Computed values

formula; space group; functional; calculated excess of the optical onset over the energy gap [eV]; absorption threshold for vertical transitions at α = 10 μm⁻¹ [eV]; linear absorption coefficient (direct transitions, 589 nm) [per μm]; ideal solar cell efficiency for a 0.5 μm thick absorber with direct absorption only [%]
lead monoxide; Cmcm, #63; r2SCAN+rVV10 shifted to the HSE06 gap; 0.26; 3.13; 0.00; 12.5
K2LiBi; Cmcm; r2SCAN+rVV10 shifted to the HSE06 gap; 0.25; 2.05; 11; 23.1
C9H9CuNO2S; P-1, #2; r2SCAN+rVV10 shifted to the HSE06 gap; 0.07; 2.71; 0.00; 7.9
lithium calcium lanthanum telluride LiCa2LaTe4; P2/m, #10; r2SCAN+rVV10 shifted to the HSE06 gap; 1.07; 2.90; 0.22; 9.3
Ba2BiTaS6; C2/m; r2SCAN+rVV10 shifted to the HSE06 gap; 0.17; 1.88; 24; 25.4
AsBiS3; Pnma, #62; r2SCAN shifted to the HSE06 gap with spin–orbit coupling; 0.19; 1.59; 27; 18.1
Br4CeCl2Rb2; C2/m, #12; r2SCAN+rVV10 shifted to the HSE06 gap; 0.23; 2.90; 0.00; 6.2
AgBiP2S6; P-1; r2SCAN+rVV10 shifted to the HSE06 gap; 0.64; 3.13; 0.00; 9.3
WMo2Se6; P3m1; r2SCAN+rVV10 shifted to the HSE06 gap; 0.36; 2.00; 13; 21.1
Cs4Y3ScSe8; R-3m; r2SCAN+rVV10 shifted to the HSE06 gap; 0.70; 3.35; 0.00; 3.8
sodium silver thorium chloride NaAg2ThCl8; P2/m, #10; r2SCAN+rVV10 shifted to the HSE06 gap; 0.06; 0.38; 9.4; 2.9
cesium cerium yttrium telluride Cs3CeY2Te6; C2/m, #12; r2SCAN+rVV10 shifted to the HSE06 gap; 1.57; 4.04; 0.00; 1.9
thallium calcium manganese chloride TlCaMnCl6; P-3, #147; r2SCAN+U+rVV10 shifted to the HSE06 gap; 0.11; 1.72; 22; 23.9
Rb4PtO4; C2/m; r2SCAN shifted to the HSE06 gap; 0.02; 1.80; 2.4; 23.8
intermetallic CsTl; Fddd, #70; r2SCAN shifted to the HSE06 gap; 0.12; 0.85; 53; 15.1
H2O5Sr3V2; Immm, #71; r2SCAN shifted to the HSE06 gap; 0.61; 3.71; 0.00; 3.3